DFT results

1. HfNiYN<sub>3</sub> (space group No. 63): DFT-r2SCAN formation energy -1.36 eV per atom
2. NdP5 (space group P21/m): DFT-r2SCAN formation energy -0.66 eV per atom